Computed values

Q: What does r2SCAN meta-GGA give for Zr4AuAlN2 (P-6m2, hexagonal)?
A: The total DOS at the Fermi energy calculated with SOC is 0.42 per eV per atom.

Task: estimate the r²SCAN+rVV10 result for GeOF2 (Pnna).
Answer: ⟨q_Bader⟩(Ge) 2.62 e, ⟨q_Bader⟩(O) -1.24 e and ⟨q_Bader⟩(F) -0.69 e

Task: estimate the r2SCAN meta-GGA result for YScSe2 (Fd-3m, cubic).
Answer: shear modulus μ 38 GPa and modulus of elasticity 98 GPa

Q: What does HSE06+D3 give for a nanosheet of Hf3S3Se2Te (Cm, monoclinic) (1 monolayer)?
A: The cleaving energy is 0.2 J m-2.

Q: What does r2SCAN meta-GGA give for ScAlGe2 (P4/mmm)?
A: The spectral extent of optical hyperbolicity is 0.00 eV and the absorptive part ε_2 of the interband dielectric function averaged from 800 to 2500 nm is 43.

Q: What does r2SCAN meta-GGA give for amorphous Si83Mg11La6 oxide (remark: a learned potential made the glass)?
A: The form. energy is -2.965 eV atom⁻¹.

Task: estimate the r2SCAN meta-GGA result for Ni4ZnIn (C2/m).
Answer: absorption cross section per unit volume of a small sphere in water from 400 to 700 nm 23 μm²/μm³ and absorption cross section per unit volume of a small sphere in water from 700 to 1350 nm 5.8 μm²/μm³

Q: What does r²SCAN+rVV10 give for PS2F (Pnna, orthorhombic) (temperature: 300 K)?
A: The frequency ω at which the normalized cumulative κ_L reaches 50% is 107 cm-1 and the frequency ω at which the normalized cumulative κ_L reaches 90% is 350 cm-1.

Q: What does r2SCAN meta-GGA give for Co3Sn4 (C2/m, monoclinic)?
A: The hyperbolic window width ΔE is 0.00 eV, the chroma in the L*a*b* color space is 1, the CIELAB lightness is 76, the CIELAB a* is 1, the CIE 1976 colour parameter b* is -1 and the lowest principal plasma energy is 1.84 eV.

Q: What does r²SCAN+rVV10 give for BiPtTe (P3m1)?
A: The 5s-projected electron count per Te site in the occupied bands is 1.9, the occupied Te 5s band center relative to the Fermi level is -11.68 eV, the 5p-projected electron count per Te site in the occupied bands is 4.2 and the occupied Te 5p band center relative to the Fermi level is -3.46 eV.

Q: What does r2SCAN meta-GGA give for Ru6PtNi2 (P-3m1, trigonal) (external pressure of 1.5 GPa)?
A: The ΔV/V is -0.516 %.

Task: estimate the r²SCAN+rVV10 result for C18H10F2N2O4 (P-1, triclinic).
Answer: C45 2.7 GPa, C46 -1.7 GPa and C56 -1.5 GPa

Q: What does PET-OMat-S (machine-learned potential) give for Ta2FeCoNi4 (Cmmm, orthorhombic)?
A: The volume per atom is 12 Å3/atom.

Q: What does r²SCAN + SOC give for n-type conduction in Ca2V2O7 (P-1, triclinic) (remark: The electrons are so heavy that they may hop rather than move in bands, which the calculation assumes)?
A: The thermoelectric power (TEP) at 300 K with doping of 1e+18 per cubic centimetre is -783 μV/K, the thermoelectric power (TEP) at 300 K with doping of 1e+19 per cubic centimetre is -585 μV/K, the thermoelectric power (TEP) at 300 K with doping of 1e+20 per cubic centimetre is -386 μV/K and the thermoelectric power (TEP) at 300 K with doping of 1e+21 per cubic centimetre is -185 μV/K.

Q: What does r2SCAN meta-GGA give for the (010) surface of ZrTiO4 (P2/c) (ending in 2 O over Zr)?
A: The mean tensile surface stress (τ_11 + τ_22)/2 is 2.1 N/m.

Task: estimate the r²SCAN+rVV10 result for a film of rhombohedral LaAlO3(10-14) on cubic Si(110).
Answer: interface separation energy 2.11 J m-2, shortest interatomic distance across the interface 1.75 angstrom and dipole-induced potential shift at the interface -2.57 eV